DFT results

TlSn(SO4)2 (No. 148) by r²SCAN shifted to the HSE06 gap -> calculated E_onset − E_g 0.04 eV, direct absorption onset at α = 10 μm⁻¹ 4.07 eV, linear absorption coefficient (direct transitions, 589 nm) 0.00 per μm, limiting efficiency of a 0.5-micrometre-thick solar cell based on the direct absorption spectrum 3.2 %
Gd7Ti8O26 (No. 1) by r²SCAN+U shifted to the HSE06 gap -> calculated E_onset − E_g 0.04 eV, direct absorption onset at α = 10 μm⁻¹ 4.57 eV, linear absorption coefficient (direct transitions, 589 nm) 0.53 per μm, limiting efficiency of a 0.5-micrometre-thick solar cell based on the direct absorption spectrum 15.1 %
K2PbTe3O12 (R-3m) by r²SCAN shifted to the HSE06 gap -> calculated E_onset − E_g 0.86 eV, direct absorption onset at α = 10 μm⁻¹ 3.93 eV, linear absorption coefficient (direct transitions, 589 nm) 0.00 per μm, limiting efficiency of a 0.5-micrometre-thick solar cell based on the direct absorption spectrum 2.6 %
LiBi3O4At2 (Amm2) by r²SCAN shifted to the HSE06 gap+SOC -> calculated E_onset − E_g 0.08 eV, direct absorption onset at α = 10 μm⁻¹ 2.15 eV, linear absorption coefficient (direct transitions, 589 nm) 9.5 per μm, limiting efficiency of a 0.5-micrometre-thick solar cell based on the direct absorption spectrum 28.2 %
In2ClF (No. 11) by r²SCAN+rVV10 shifted to the HSE06 gap -> calculated E_onset − E_g 0.98 eV, direct absorption onset at α = 10 μm⁻¹ 2.14 eV, linear absorption coefficient (direct transitions, 589 nm) 9.3 per μm, limiting efficiency of a 0.5-micrometre-thick solar cell based on the direct absorption spectrum 4.6 %